Au6ZnGa (Cmmm) was studied in BEEF-vdW, where its unit cell volume (16 atoms) equals 286.6 Å³.
Within DFT (PBEsol), KCNTe (Pbcm) is found to have a volume of the unit cell (16 atoms) of 398.0 Å³ and a volume per atom of 24.88 Å³.
Within PET-OMat-S (machine-learned potential), Mn2AlGa (P4/mmm) is found to have a unit cell volume of 53.02 Å³ and a number of formula units Z of 1.
double perovskite Cs2BiInBr6 (Fm-3m) was studied in vdW-DF-cx, where its conventional cell volume (40 atoms) equals 1603 Å³.
B2 RuAl (Pm-3m, No. 221) was studied in MACE-MPA-0 (machine-learned potential), where its unit-cell volume (2 atoms) equals 27.25 Å³ and its volume per atom equals 13.63 Å³.
Within r2SCAN meta-GGA, Co3U2Si5 (Ibam, No. 72) is found to have a volume of the conventional unit cell of 591.2 Å³, a number of formula units Z of 4 and a volume per atom of 14.78 Å³.
Within r2SCAN meta-GGA, SnZr3 (Pm-3m, No. 221) is found to have a unit cell volume (Z = 1) of 89.14 Å³.
beta-ZnB4O7 was studied in SevenNet-0 (machine-learned potential), where its volume of the conventional unit cell (Z = 4) equals 373.0 Å³.
Within rigid-ion Morse (force field), TiZrSr2O6 (Pmm2, No. 25) (remark: doubtful) is found to have a volume of the conventional unit cell of 132.1 Å³ and a number of formula units Z of 1.
Within PET-OMat-S (machine-learned potential), Rh2ReYSi2 (Cmmm, No. 65) is found to have a cell volume (Z = 2) of 197.4 Å³.
Os2Si3 (P-3m1, No. 164) was studied in r2SCAN meta-GGA, where its cell volume V (Z = 1) equals 71.85 Å³ and its volume per atom equals 14.37 Å³.
rock-salt LiCl (Fm-3m) was studied in vdW-DF-C09, where its unit-cell volume equals 132.9 Å³ and its number of atoms in the cell equals 8.
AlLu4Mg3 (P4/mmm, No. 123) was studied in PET-OMat-S (machine-learned potential), where its conventional cell volume (8 atoms) equals 198.2 Å³.
Y2PmLi3S6 (C2/m, No. 12) was studied in r2SCAN meta-GGA, where its volume of the conventional unit cell equals 501.6 Å³, its number of formula units Z equals 2 and its volume per atom equals 20.90 Å³.
Ca2TcO4 (Pbam) was studied in r2SCAN meta-GGA, where its cell volume V equals 175.1 Å³ and its number of formula units Z equals 2.
Within MACE-MPA-0 (machine-learned potential), AlCo2Ta2As (Ama2, No. 40) is found to have a volume of the conventional unit cell of 753.5 Å³ and a number of formula units Z of 8.